First-principles data

Task: estimate the r2SCAN+U result for monoclinic CoV2O6 (temperature: 600 K).
Answer: lattice thermal conductivity along the a axis within a single 100 nm grain 2.1 W/m-K, grain-interior phonon thermal conductivity parallel to b at 100 nm grain size 3.8 W/m-K and c-axis lattice thermal conductivity of a single 100 nm grain 2.1 W/m-K

Task: estimate the r2SCAN+rVV10 result for AlSbSiO6 (space group #19).
Answer: net magnetization 0.00 μB per atom

Task: estimate the PET-OMat-S (machine-learned potential) result for the (11-20) surface of La2Rh (space group R-3m) (8.5 Å film).
Answer: γ_surf 0.78 J/m^2

Task: estimate the r2SCAN result for Sc4Pd3In (space group R-3m).
Answer: B0 107 GPa

Q: What does HSE06 give for KMnBr3 (space group Pnma)?
A: The bulk modulus calculated with the HSE06 hybrid functional is 18 GPa, the G_HSE06 is 10 GPa and the HSE06 Young's modulus is 24 GPa.

Task: estimate the r2SCAN result for ScTiIrGa (space group #99).
Answer: interband part of Im ε(ω) at a photon energy of 3 eV 14 and interband part of Im ε(ω) at a photon energy of 5 eV 12

Task: estimate the r2SCAN result for Cu2Au5In (space group #139).
Answer: mean Bader effective charge QB of Cu 0.33 e, mean Bader effective charge QB of Au -0.29 e and mean Bader effective charge QB of In 0.78 e

Task: estimate the r2SCAN result for 1212-type TlSr2YCu2O7.
Answer: average electron effective mass 1.10 mₑ